Simulation summary

Ta<sub>2</sub>Co<sub>2</sub>AlAs (Pmm2, #25) | r²SCAN | unit cell volume (6 atoms) 91.77 Å³
Rb2YIO6 (R-3m) | r²SCAN | unit cell volume (hexagonal axes) 970.2 Å³ | number of formula units Z 6
Na<sub>6</sub>CdO<sub>4</sub> (P6<sub>3</sub>mc, #186) | r²SCAN | unit cell volume (22 atoms) 312.4 Å³ | volume per atom 14.20 Å³
CsRb3H4 (Pm-3m) | r²SCAN | unit cell volume 226.6 Å³ | number of atoms in the cell 8
Ir<sub>8</sub>Ni<sub>3</sub> (C2/m, #12) | r²SCAN | unit cell volume (Z = 2) 294.0 Å³
Li4CdAs2 (R3m) | r2SCAN+rVV10 | unit cell volume (hexagonal axes) 351.3 Å³ | number of formula units Z 3
TiAg5 (Cmmm) | GGA-PBEsol | unit cell volume (12 atoms) 199.7 Å³
C40 tantalum digermanide (P6<sub>4</sub>22, #181) | LDA | unit cell volume (Z = 3) 139.8 Å³
Ag3O (P-31m) | r²SCAN | unit cell volume (Z = 2) 122.2 Å³ | volume per atom 15.28 Å³
α-vanadium pentoxide (Pmmn, #59) | MACE-MPA-0+D3(BJ) (machine-learned potential) | unit cell volume (Z = 2) 183.2 Å³
Co<sub>2</sub>RhPd<sub>2</sub> (I4/mmm, #139) | r²SCAN | unit cell volume 133.7 Å³ | number of atoms in the cell 10 | volume per atom 13.37 Å³
LiAuPbN<sub>2</sub> (P-4m2, #115) | r²SCAN | unit cell volume (5 atoms) 75.74 Å³ | volume per atom 15.15 Å³
CaAl2SiGeO8 (P3) | SevenNet-l3i5 (machine-learned potential) | unit cell volume 177.9 Å³ | number of atoms in the cell 13
NbSb3O8 (P-1) | r²SCAN | unit cell volume (12 atoms) 160.4 Å³ | volume per atom 13.37 Å³
La<sub>4</sub>ScIn<sub>3</sub>O<sub>12</sub> (P-1, #2) | GGA-PBE | unit cell volume 287.7 Å³ | number of atoms in the cell 20
Zn5S4Se (Cm) | GGA-PBEsol | unit cell volume 396.7 Å³ | number of formula units Z 2
Rb3NiO2 (P42/mnm) | GGA-PBEsol | unit cell volume 281.3 Å³ | number of formula units Z 2
LiMg<sub>2</sub>Ni<sub>3</sub> (R-3m, #166) | GGA-PBE | unit cell volume (hexagonal axes, 18 atoms) 244.3 Å³
Be2Zn2Te3Se (C2) | GGA-PBEsol | unit cell volume (16 atoms) 373.6 Å³
Hf<sub>4</sub>GaGeC<sub>2</sub> (P-6m2, #187) | LDA | unit cell volume (8 atoms) 123.0 Å³
V18Cu2NiP3 (P3) | GGA-PBEsol | unit cell volume 293.5 Å³ | number of atoms in the cell 24
In<sub>3</sub>AlSbAs<sub>3</sub> (Amm2, #38) | HSE06 | unit cell volume 457.5 Å³ | number of formula units Z 2
FeCoAl2 (P4/mmm) | WC | unit cell volume 45.92 Å³ | number of atoms in the cell 4 | volume per atom 11.48 Å³
K3ScCl6 (R-3) | MACE-MPA-0 (machine-learned potential) | unit cell volume (hexagonal axes, 30 atoms) 953.4 Å³
platinum(III) oxide (P2/m, #10) | r²SCAN | unit cell volume 115.6 Å³ | number of formula units Z 2
chalcopyrite lithium gallium selenide | rSCAN | unit cell volume 372.8 Å³ | number of formula units Z 4 | volume per atom 23.30 Å³
Cu<sub>3</sub>VO<sub>6</sub> (P-1, #2) | r2SCAN+rVV10 | unit cell volume 209.8 Å³ | number of formula units Z 2 | volume per atom 10.49 Å³
Hg<sub>3</sub>In<sub>3</sub>As<sub>2</sub>PSe<sub>3</sub> (Cm, #8) | GGA-PBEsol | unit cell volume (24 atoms) 670.8 Å³
CsKPdC2 (P3m1) | vdW-DF-C09 | unit cell volume 127.7 Å³ | number of atoms in the cell 5
MnS (I-4m2) | PET-OMat-S (machine-learned potential) (remark: doubtful) | unit cell volume (4 atoms) 90.39 Å³
SrCa<sub>2</sub>Al (P4/mmm, #123) | GGA-PBEsol | unit cell volume (4 atoms) 140.3 Å³ | volume per atom 35.09 Å³
Ba4AgAuO6 (Cmcm) | GGA-PBEsol | unit cell volume 853.1 Å³ | number of atoms in the cell 48